DFT results

Compound	Space group	Method	Incompressibility [GPa]
monoclinic Mn4SiO4(TeO3)Br2	P2_1/m	r²SCAN+U+rVV10	67
monoclinic Cs2KLa3Se6	C2/m	PBEsol	34
Ca2FeRhO6	P21/c	r²SCAN+U	170
TaMo8	I4/mmm	r2SCAN	266
tetragonal CdMoTeO6	P-42_1m	r²SCAN+rVV10	68
trigonal HgCd3SeTe3	P3m1	PBEsol	43
CoRu2Ir9	P4/mmm	r2SCAN	350
LaBiSe	I4/mmm	r²SCAN+rVV10	64
cubic MoFe3	Fm-3m	r2SCAN	201
cubic TiCr2Mn	F-43m	r2SCAN	97
orthorhombic Zr4CN3	Cmmm	PET-OMAD-S (machine-learned potential)	234
monoclinic Y6C2PSe3	C2/m	r2SCAN	96